monoclinic Ag4PdCu3 [No. 12] by EAM (force field) → unit-cell volume 241.9 Å³, number of atoms in the cell 16, volume per atom 15.12 Å³
orthorhombic Y2FeB10 [No. 55] by DFT (r2SCAN) → unit-cell volume 255.3 Å³, number of atoms in the cell 26
trigonal MoSiC2 [No. 156] by PET-OMat-S (machine-learned potential) → unit-cell volume (Z = 3) 139.1 Å³, volume per atom 11.59 Å³
cubic ZrS2 [No. 205] by PET-OMAD-S (machine-learned potential) → unit-cell volume 246.7 Å³, number of formula units Z 4
L12 FePd3 by optB86b-vdW → unit-cell volume (Z = 1) 57.36 Å³, volume per atom 14.34 Å³
tetragonal NdCuSi [No. 129] by BEEF-vdW (remark: doubtful: the cell isn't fully relaxed) → unit-cell volume 120.0 Å³, number of atoms in the cell 6, volume per atom 19.99 Å³
GeSiCSn [Pmn21] by MACE-MPA-0 (machine-learned potential) → unit-cell volume 150.1 Å³, number of atoms in the cell 8, volume per atom 18.76 Å³
rhombohedral CaCdSn2O6 [No. 146] by DFT (PBEsol) → unit-cell volume (hexagonal axes) 409.2 Å³, number of atoms in the cell 30
trigonal Sc2AlN3 [No. 164] by PET-OMat-S+D3(BJ) (machine-learned potential) → unit-cell volume 61.34 Å³, number of formula units Z 1
AgCuCoSn [Pmm2] by DFT (PBEsol) → unit-cell volume 117.0 Å³, number of formula units Z 2